Calculated properties

[r2SCAN+U] SrMnF6 [R-3m, no. 166]: C11 = 98.7 GPa, C12 = 57.3 GPa, C13 = 38.6 GPa, C33 = 150 GPa, C44 = 28.8 GPa, C14 = 2.1 GPa
[r2SCAN] NbSe4 [P4/mcc, no. 124]: C11 = 128 GPa, C12 = 27.4 GPa, C13 = 14.3 GPa, C33 = 137 GPa, C44 = 29.5 GPa, C66 = 37.7 GPa
[r2SCAN] Ta4Mo3 [R-3m]: C11 = 312 GPa, C12 = 201 GPa, C13 = 183 GPa, C33 = 339 GPa, C44 = 99.3 GPa, C14 = -27.2 GPa
[r2SCAN] Ta3Mo2Pd [P4/mmm, no. 123]: C11 = 381 GPa, C12 = 175 GPa, C13 = 144 GPa, C33 = 369 GPa, C44 = 52.0 GPa, C66 = 56.5 GPa
[r2SCAN+U] Cs2MnP2O7 [Pnma, no. 62]: C11 = 46.5 GPa, C12 = 20.2 GPa, C13 = 19.5 GPa, C22 = 104 GPa, C23 = 23.2 GPa, C33 = 45.4 GPa
[r2SCAN] TaPdSi [Pnma]: C44 = 106 GPa, C55 = 92.3 GPa, C66 = 129 GPa
[r2SCAN] KLa5V2O13 [C2/m, no. 12]: C44 = 35.0 GPa, C55 = 33.6 GPa, C66 = 29.9 GPa, C15 = 8.9 GPa, C25 = 2.5 GPa, C35 = -0.4 GPa
[r2SCAN+U+rVV10] UTiI6 [C2/m, no. 12]: C46 = -0.4 GPa
[r2SCAN] La3Pd4In2 [C2/m]: C11 = 89.3 GPa, C12 = 63.1 GPa, C13 = 59.9 GPa, C22 = 125 GPa, C23 = 73.2 GPa, C33 = 107 GPa
[r2SCAN] LaMg4Ag5 [P4/mmm, no. 123]: C11 = 77.6 GPa, C12 = 56.0 GPa, C13 = 56.9 GPa, C33 = 95.5 GPa, C44 = 39.5 GPa, C66 = 51.8 GPa
[r2SCAN] Ba6Pt2S [R-3, no. 148]: C11 = 27.8 GPa, C12 = 9.2 GPa, C13 = 8.7 GPa, C33 = 34.7 GPa, C44 = 5.3 GPa, C14 = 1.3 GPa
[r2SCAN] Ba2Pd6InGe [C2/m, no. 12]: C11 = 110 GPa, C12 = 60.2 GPa, C13 = 57.5 GPa, C22 = 107 GPa, C23 = 55.5 GPa, C33 = 106 GPa
[r2SCAN] La2O2(SO4) [C2/c]: C11 = 160 GPa, C12 = 93.0 GPa, C13 = 84.1 GPa, C22 = 166 GPa, C23 = 76.1 GPa, C33 = 169 GPa
[r2SCAN+U+rVV10] KTiBr3 [P1]: C24 = 0.1 GPa, C25 = 0.2 GPa, C26 = -0.2 GPa, C34 = -0.1 GPa, C35 = 0.2 GPa, C36 = -0.2 GPa
[r2SCAN] ScIrSi [Pnma]: C44 = 121 GPa, C55 = 110 GPa, C66 = 108 GPa
[r2SCAN+U] Cs2TlFeF6 [Fm-3m, no. 225]: C11 = 75.5 GPa, C12 = 22.9 GPa, C44 = 10.7 GPa